| Formula | Space group | Functional | Remark | net spin moment [μB/atom] |
|---|---|---|---|---|
| Ag3NbSbO14P3 | Cc | r2SCAN | - | 0.0 |
| kesterite CdCu2GeS4 | - | r2SCAN | - | 0.0 |
| Bi4Sr2BaI2 | I4/mmm | rev-vdW-DF2 | - | 0.0 |
| HfSrO3 | R-3c | PBE0 | - | 0.0 |
| Be2Co4Ti4Si5 | I4/mmm | r2SCAN | - | 0.0 |
| Li2NaH3 | P-3m1 | r2SCANh | - | 0.0 |
| NbCeBa2O6 | C2/m | r2SCAN+U | the magnetic order is undecided | 0.1 |
| Be5Zr | P6/mmm | r2SCAN+rVV10 | - | 0.0 |